DFT results

With r²SCAN+rVV10, we obtain for C8H9ClN4O (P-1) a formation energy of -0.24 eV/atom.

With r2SCAN, we obtain for intermetallic FeCo6Ga (P-6m2) a states at the Fermi level of 0.89 per eV per atom.

With HSE06, we obtain for Nb12MoO33 (P1) a calculated least direct gap of 3.57 eV and a calculated band gap with spin-orbit coupling of 3.43 eV.

Calculations on Cu2PtBr5 (copper platinum bromide) (P1) with r²SCAN+rVV10 shifted to the HSE06 gap yield a refractive index at long wavelengths of 3.70, an electronic permittivity of 13.7, a refractive index at 589 nm of 2.10, a birefringence at long wavelengths of 2.530, a birefringence at 589 nm of 1.911 and an onset of direct absorption at 1 per μm of 0.96 eV.

With r²SCAN+rVV10, we obtain for SrCa2SnTe4 (strontium calcium tin telluride) (P2/m) an electron density of states mass of 0.67 m_e, an effective density of conduction states at 300 K of 1.4e+19 per cm³, a distance to the next conduction band of 0.01 eV, a hole mass of 1.2 m_e, a hole density of states mass of 2.2 m_e and an effective density of valence states at 300 K of 8e+19 per cm³.

Calculations on AgS2 (Pa-3) with r2SCAN yield a lattice constant a of 6.192 Å, a density of 4.812 g/cm³ and a mean distance to the nearest neighbour of 2.215 Å.

With HSE06+BSE, we obtain for Fr2NaGaCl5F (I4mm) (+5.4% shear strain between [110] and [001]) a binding energy of the lowest direct exciton of 0.909 eV, an energy of the lowest bright exciton of 3.506 eV and a refractive index at 589 nm with excitons of 1.873.

With r2SCAN, we obtain for Ba2MoO3F4 (Cc) a largest shear thickness coupling k2 of 11.7 %, a largest clamped film e31f of 0.92 C/m² and a largest harvesting figure of 4.4 GPa.

Calculations on Na2ZnGeO4 (Pc) with r2SCAN yield a highest phonon frequency of 796 cm-1, a highest longitudinal phonon frequency at gamma of 796 cm-1, a mean phonon frequency of 336 cm-1, a Debye temperature of the mean phonon frequency of 644 K, a widest phonon gap of 174 cm-1 and a zero point energy of 62.4 meV/atom.

With r2SCAN, we obtain for V5Mn6Si (Cmmm) a site moments (Si) of -0.07 μB.

With r2SCAN, we obtain for V4ZnC3 (vanadium zinc carbide) (P6_3/mmc) a width of hyperbolic range of 0.00 eV and a mean interband ε2 from 800 to 2500 nm of 45.

Calculations on Mg3CdO4 (C2/m) with PET-MAD-S 1.6 (machine-learned potential) (remark: without LO-TO splitting) yield a highest zone-center phonon frequency of 567 cm-1.

Calculations on ordered In0.8Al0.2As (R3m) with the study of doping limits (r²SCAN, against HSE06's band edges) yield a p-type doping limit above the valence-band top of -0.50 eV and a n-type doping limit below the conduction-band bottom of -0.99 eV.

With r²SCAN shifted to the HSE06 gap with spin–orbit coupling, we obtain for Sr2(OH)2ICl (P3m1) a refractive index at long wavelengths of 1.75, an electronic permittivity of 3.07, a refractive index at 589 nm of 1.78, a birefringence at long wavelengths of 0.021, a birefringence at 589 nm of 0.020 and a Abbe number of 35.

With SG4, we obtain for K2TaSnO6 (potassium tantalum tin oxide) (Fm-3m) a density of states within about 0.4 eV of the Fermi level of 0.500 states/eV per atom.

With r²SCAN+rVV10, we obtain for TiF4 (titanium fluoride) (Pnma) a gap slope with pressure of -38.7 meV/GPa, a calculated gap slope with log volume of 0.85 eV, a calculated least direct gap slope with log volume of 0.85 eV and a hydrostatic bulk modulus of 21.9 GPa.

With r2SCAN, we obtain for V_Pd× in intermetallic Mn7Pd9 (I4/mmm) (site 2b at 0 0 0.5, Pd-rich) a formation energy of 1.55 eV.

Calculations on intermetallic Ti3V2Mn3 (Immm) with MACE-MPA-0 (machine-learned potential) yield a volume of 13.3 Å³/atom.

Calculations on K2MgMo2O8·2H2O (P-1) with r2SCAN yield a formation energy of -1.99 eV/atom.

Calculations on RbCuMnSe2 (rubidium copper manganese selenide) (I-4m2) with r2SCAN yield a hole mass (in the ab plane) of 0.81 m_e.

With r2SCAN, we obtain for Bi2Te2O5(TeO3)2 (P2_1/c) an elastic constant (C11) of 86.4 GPa, an elastic constant (C12) of 27.7 GPa, an elastic constant (C13) of 15.5 GPa, an elastic constant (C22) of 77.2 GPa, an elastic constant (C23) of 23.0 GPa and an elastic constant (C33) of 73.9 GPa.

Calculations on a SiO2(001) (P4_12_12)/YAlO3(100) heterostructure with r²SCAN+rVV10 with HSE06 band edges yield a valence offset (film less substrate) of -1.11 eV and a conduction offset (film less substrate) of -0.91 eV.

With r²SCAN+rVV10 with HSE06 band edges, we obtain for I-42d ZnCN2(100) on I4/mcm KN3(112) a valence offset (film less substrate) of 0.05 eV and a conduction offset (film less substrate) of -0.55 eV.

Calculations on Rb2LiScBr6 (rubidium lithium scandium bromide) (Fm-3m) with r²SCAN+rVV10 yield an energy above hull of 0.0 meV/atom, a cohesive energy of 3.60 eV/atom and a density of 3.90 g/cm³.